DFT results

lithium tantalum niobium selenide Li2TaNbSe4 (space group P-6m2); r²SCAN; m_e* 0.59 m_0
CsFe(SO4)2 (space group P-3); r²SCAN+U; m_e* 9.20 m_0
rubidium sodium neptunium sulfide Rb2NaNpS4 (space group P2/m); r²SCAN+rVV10; m_e* 9.50 m_0
HgZn2Te3 (space group C2); r²SCAN; m_e* 0.21 m_0
BaZnF4 (space group I41/a); r²SCAN; m_e* 0.57 m_0
calcium zinc oxide CaZn2O3 (space group P3m1), at 12 GPa; PBEsol; m_e* 0.24 m_0
lead indium niobium oxide Pb2InNbO6 (space group Fm-3m); MS2; m_e* 0.27 m_0
SnGeO3 (space group R-3); r²SCAN+rVV10; m_e* 0.96 m_0